Compound, Space group, Theory, Remark, Result
In6BP5As2, I4mm, DFT (r2SCAN), -, unit cell volume (Z = 2) 585.5 Å³; volume per atom 20.91 Å³
CdLaAuGa, F-43m, MS-PBEl, -, unit cell volume (16 atoms) 360.2 Å³
vanadium(IV) selenide, P42/mnm, DFT (r2SCAN), doubtful: it relaxed to a cell whose proportions differ from the given one's by over 8%, unit cell volume (6 atoms) 129.2 Å³
La2IrPdAg, P4/nmm, DFT (r2SCAN), -, unit-cell volume (10 atoms) 241.7 Å³
VCo3, Pm-3m, DFT (r2SCAN), -, cell volume 43.32 Å³; number of formula units Z 1
SmMn2Sn2, I4/mmm, SevenNet-0 (machine-learned potential), not the ground state, volume of the conventional unit cell 220.4 Å³; number of formula units Z 2
LiBeN, P213, DFT (r2SCAN), -, unit cell volume (12 atoms) 92.16 Å³
Sc3NiSn2, Pnma, r2SCAN+rVV10, -, volume of the conventional unit cell 502.3 Å³; number of formula units Z 4
barium zinc niobium oxide, P-3m1, DFT (r2SCAN), -, cell volume V 206.4 Å³; number of atoms in the cell 15; volume per atom 13.76 Å³
L12 NbCo3, Pm-3m, DFT (PBEsol), -, volume of the conventional unit cell 46.07 Å³; number of atoms in the cell 4; volume per atom 11.52 Å³
Ag2HgPbS2Te2, C2, DFT (PBEsol), -, cell volume 460.2 Å³; number of formula units Z 2; volume per atom 28.77 Å³
Cu2SnSSe2, Cmc21, DFT (r2SCAN), -, cell volume 531.9 Å³; number of atoms in the cell 24